{"compound": "tetragonal CaNiAs2", "space_group": "I-4m2", "method": "r²SCAN", "states at the Fermi level [per eV per atom]": 0.50}
{"compound": "tetragonal Ba2NiIrSi2", "space_group": "P-4m2", "method": "r²SCAN+rVV10", "states at the Fermi level [per eV per atom]": 0.44}
{"compound": "fcc La", "method": "r²SCAN", "states at the Fermi level [per eV per atom]": 1.97}
{"compound": "Cu3Au2Be2", "space_group": "C2/m", "method": "r²SCAN", "states at the Fermi level [per eV per atom]": 0.24}
{"compound": "CrFePt14", "space_group": "P4/mmm", "method": "r²SCAN", "states at the Fermi level [per eV per atom]": 1.20}
{"compound": "orthorhombic Mg2Cu4Ga3", "space_group": "Cmce", "method": "r²SCAN", "states at the Fermi level [per eV per atom]": 0.33}
{"compound": "hexagonal ZrNiIn", "space_group": "P-62m", "method": "r²SCAN", "states at the Fermi level [per eV per atom]": 0.32}
{"compound": "trigonal TiV3Ge2C2", "space_group": "P3m1", "method": "r²SCAN", "states at the Fermi level [per eV per atom]": 0.48}
{"compound": "VGe2", "space_group": "I4/mmm", "method": "r²SCAN", "states at the Fermi level [per eV per atom]": 0.40}
{"compound": "tetragonal BaSrNb2O6", "space_group": "P4/mmm", "method": "r²SCAN", "states at the Fermi level [per eV per atom]": 0.25}
{"compound": "SrRhAl5", "space_group": "P4/mmm", "method": "r²SCAN", "states at the Fermi level [per eV per atom]": 0.29}
{"compound": "tetragonal Sc6HfAl", "space_group": "P4/mmm", "method": "r²SCAN", "states at the Fermi level [per eV per atom]": 1.01}
{"compound": "monoclinic VNi2Rh6", "space_group": "C2/m", "method": "r²SCAN", "states at the Fermi level [per eV per atom]": 1.13}
{"compound": "hexagonal Sc6PdSn2", "space_group": "P-62m", "method": "r²SCAN", "states at the Fermi level [per eV per atom]": 0.68}
{"compound": "Mg5Ir3", "space_group": "Cmmm", "method": "r²SCAN", "states at the Fermi level [per eV per atom]": 0.25}
{"compound": "ThCr2Si2-type LaNi2As2", "method": "r²SCAN", "states at the Fermi level [per eV per atom]": 0.48}
{"compound": "hexagonal HoPt2In", "space_group": "P63/mmc", "method": "r²SCAN", "states at the Fermi level [per eV per atom]": 0.54}
{"compound": "Y5Ir2Sb", "space_group": "I4/mcm", "method": "r²SCAN", "states at the Fermi level [per eV per atom]": 0.83}
{"compound": "tetragonal Ag4Au5Al", "space_group": "P4/mmm", "method": "r²SCAN", "states at the Fermi level [per eV per atom]": 0.24}
{"compound": "tetragonal Hf2AgZn", "space_group": "P4mm", "method": "r²SCAN", "states at the Fermi level [per eV per atom]": 0.30}
{"compound": "monoclinic Ta2NbMo2", "space_group": "C2/m", "method": "r²SCAN", "states at the Fermi level [per eV per atom]": 0.74}
{"compound": "tetragonal FeCoRh", "space_group": "I4mm", "method": "r²SCAN", "states at the Fermi level [per eV per atom]": 0.52}
{"compound": "tetragonal Sc2Ti2Ge2N", "space_group": "I4/mmm", "method": "r²SCAN", "states at the Fermi level [per eV per atom]": 0.74}
{"compound": "monoclinic PdSiTe4", "space_group": "C2/m", "method": "r²SCAN+rVV10", "states at the Fermi level [per eV per atom]": 0.16}
{"compound": "monoclinic AgAu5Sn6", "space_group": "C2/m", "method": "r²SCAN", "states at the Fermi level [per eV per atom]": 0.38}
{"compound": "tetragonal Hf2ZrMn", "space_group": "P4/mmm", "method": "r²SCAN", "states at the Fermi level [per eV per atom]": 0.97}
{"compound": "orthorhombic YPd7Cu5", "space_group": "Imm2", "method": "r²SCAN", "states at the Fermi level [per eV per atom]": 0.27}
{"compound": "tetragonal Sc4TiAs5", "space_group": "I4/m", "method": "r²SCAN", "states at the Fermi level [per eV per atom]": 0.28}
{"compound": "orthorhombic Y2RuAuGa4", "space_group": "Amm2", "method": "r²SCAN", "states at the Fermi level [per eV per atom]": 0.55}
{"compound": "Zr4MoAl3", "space_group": "P4/mmm", "method": "r²SCAN", "states at the Fermi level [per eV per atom]": 0.55}
{"compound": "C15 TaV2", "method": "r²SCAN", "states at the Fermi level [per eV per atom]": 1.72}
{"compound": "monoclinic BaMg11Pd", "space_group": "C2/m", "method": "r²SCAN", "states at the Fermi level [per eV per atom]": 0.52}